Calculated properties

Cr3WSb8 [P422], -1.2% biaxial strain in the (110) plane by r2SCAN+rVV10 -> D(E) averaged from about 0.4 eV below to about 0.4 eV above EF 0.502 states/eV per atom, spin polarisation of the electronic states near the Fermi level 23.74 %, largest atomic spin magnetic moment 3.740 μB, elastic strain energy 3.034 meV atom⁻¹, ⟨σ∥⟩ (tension positive) -1.938 GPa
SiSSe [P2₁/c], [001] axis strained by +2%, remaining dimensions unchanged by GLLB-SC -> theoretical smallest direct gap 4.967 eV
Sr₂SnS₅ [P2₁2₁2] by HSE -> theoretical Eg^dir 1.95 eV, theoretical energy gap including spin-orbit interaction 1.95 eV, theoretical Eg^dir (with SOC) 1.95 eV [experiment: Sr2SnS5 (monoclinic): band gap 2.38 eV]
Ba3GaAs3 [Cmce] by r2SCAN+rVV10 -> formation energy relative to the convex hull 0.0 meV atom⁻¹, cohesive energy per atom 3.94 eV per atom, ρ_calc 5.17 g/cm3 [experiment: Ba3GaAs3 (orthorhombic): density 5.17 g/cm³ (200 K, calculated from X-ray cell)]
V₂CuGa [Pmmm] by r²SCAN -> average QTAIM atomic volume of V 11.6 Å³, average QTAIM atomic volume of Cu 14.5 Å³, average QTAIM atomic volume of Ga 15.8 Å³
Cd₂MnPuO₆ [R3̄] by r2SCAN+U -> formation energy relative to the convex hull 123 meV atom⁻¹, ρ_calc 8.15 g/cm3
Mg₃Pd₇P₂ [Cmmm] by r²SCAN -> palladium 4d occupation number per atom 9.3, Pd 4d-band center vs. EF (occupied states) -3.38 eV, phosphorus 3p occupation number per atom 3.7, P 3p-band center vs. EF (occupied states) -4.80 eV
La₂Al₂SeS₃ [Pm] by GGA-PBEsol -> volume 21.4 Å3/atom